Calculated properties

Sc3SnN2 in P63/mmc by r2SCAN => unit cell volume (Z = 2) 180.0 Å³, volume per atom 15.00 Å³
hexagonal WZrN2 in P-6m2, #187 by SevenNet-l3i5 (machine-learned potential) => cell volume V (4 atoms) 52.64 Å³, volume per atom 13.16 Å³